DFT results

NbNi4Rh (F-43m, No. 216) by r2SCAN -> unscreened plasma energy of free electrons 2.88 eV, lowest plasmon 9.48 eV, plasmonic quality −ε1/ε2 at 633 nm 0.17, sunlight absorbed by an opaque piece 34 %, daylight through a 10 nm film 13 %, mean interband ε2 from 800 to 2500 nm 68
Ti6PtSn (Pm-3, No. 200) by r2SCAN -> unscreened plasma energy of free electrons 2.43 eV, lowest plasmon 17.05 eV, plasmonic quality −ε1/ε2 at 633 nm 0.63, sunlight absorbed by an opaque piece 37 %, daylight through a 10 nm film 28 %, mean interband ε2 from 800 to 2500 nm 55
Ca3CuZn3 (C2/m, No. 12) by r2SCAN -> unscreened plasma energy of free electrons 3.64 eV, least unscreened plasma energy over polarisations 2.42 eV, lowest plasmon 11.10 eV, plasmonic quality −ε1/ε2 at 633 nm 1.2, sunlight absorbed by an opaque piece 27 %, daylight through a 10 nm film 40 %
rhombohedral Sb (R-3m) by r2SCAN+rVV10 -> unscreened plasma energy of free electrons 2.17 eV, least unscreened plasma energy over polarisations 1.75 eV, lowest plasmon 16.04 eV, plasmonic quality −ε1/ε2 at 633 nm 0.17, sunlight absorbed by an opaque piece 28 %, daylight through a 10 nm film 8 %
BaIn2Sn6 (Immm) by r2SCAN -> unscreened plasma energy of free electrons 4.33 eV, least unscreened plasma energy over polarisations 3.12 eV, lowest plasmon 11.23 eV, plasmonic quality −ε1/ε2 at 633 nm 0.22, sunlight absorbed by an opaque piece 34 %, daylight through a 10 nm film 16 %
Sc6SbSe5 (C2/m, No. 12) by r2SCAN -> unscreened plasma energy of free electrons 4.04 eV, least unscreened plasma energy over polarisations 3.61 eV, lowest plasmon 18.38 eV, sunlight absorbed by an opaque piece 48 %, daylight through a 10 nm film 70 %, width of hyperbolic range 0.00 eV
Y2NiAl2 (Immm) by r2SCAN -> unscreened plasma energy of free electrons 3.26 eV, least unscreened plasma energy over polarisations 2.32 eV, lowest plasmon 13.86 eV, plasmonic quality −ε1/ε2 at 633 nm 0.10, sunlight absorbed by an opaque piece 45 %, daylight through a 10 nm film 32 %
Y2AuZn (Pm, No. 6) by r2SCAN -> unscreened plasma energy of free electrons 3.22 eV, least unscreened plasma energy over polarisations 2.24 eV, lowest plasmon 12.88 eV, plasmonic quality −ε1/ε2 at 633 nm 0.52, sunlight absorbed by an opaque piece 40 %, daylight through a 10 nm film 35 %
MnNi2 (Cmcm, No. 63) by r2SCAN -> unscreened plasma energy of free electrons 5.54 eV, least unscreened plasma energy over polarisations 5.05 eV, lowest plasmon 12.03 eV, plasmonic quality −ε1/ε2 at 633 nm 0.14, sunlight absorbed by an opaque piece 39 %, daylight through a 10 nm film 22 %
SrLaGaGe (Amm2, No. 38) by r2SCAN -> unscreened plasma energy of free electrons 1.88 eV, least unscreened plasma energy over polarisations 1.54 eV, lowest plasmon 11.87 eV, sunlight absorbed by an opaque piece 53 %, daylight through a 10 nm film 27 %, width of hyperbolic range 0.00 eV
La4NS3 (Cmmm, No. 65) by r2SCAN -> unscreened plasma energy of free electrons 3.19 eV, least unscreened plasma energy over polarisations 3.09 eV, lowest plasmon 2.12 eV, width of clear window above plasmon 0.00 eV, plasmonic quality −ε1/ε2 at 633 nm 0.86, sunlight absorbed by an opaque piece 49 %
TiNbMo4 (Cmmm) by r2SCAN -> unscreened plasma energy of free electrons 6.44 eV, least unscreened plasma energy over polarisations 5.32 eV, lowest plasmon 11.07 eV, plasmonic quality −ε1/ε2 at 633 nm 0.00, sunlight absorbed by an opaque piece 35 %, daylight through a 10 nm film 15 %
Ca4AgInN2 (Amm2, No. 38) by r2SCAN -> unscreened plasma energy of free electrons 2.32 eV, least unscreened plasma energy over polarisations 0.74 eV, lowest plasmon 10.80 eV, sunlight absorbed by an opaque piece 53 %, daylight through a 10 nm film 41 %, width of hyperbolic range 0.28 eV
Y6InAs2Se3 (C2/m) by r2SCAN+rVV10 -> unscreened plasma energy of free electrons 3.14 eV, least unscreened plasma energy over polarisations 2.98 eV, lowest plasmon 15.96 eV, sunlight absorbed by an opaque piece 60 %, daylight through a 10 nm film 52 %, width of hyperbolic range 0.00 eV
ordered Hf0.5Zr0.5Fe2 (F-43m, No. 216) by r2SCAN -> unscreened plasma energy of free electrons 3.83 eV, lowest plasmon 17.76 eV, sunlight absorbed by an opaque piece 41 %, daylight through a 10 nm film 16 %, mean interband ε2 from 800 to 2500 nm 33
SnAs3 (Pmm2, No. 25) by r2SCAN -> unscreened plasma energy of free electrons 5.94 eV, least unscreened plasma energy over polarisations 3.44 eV, lowest plasmon 16.96 eV, plasmonic quality −ε1/ε2 at 633 nm 0.17, sunlight absorbed by an opaque piece 36 %, daylight through a 10 nm film 17 %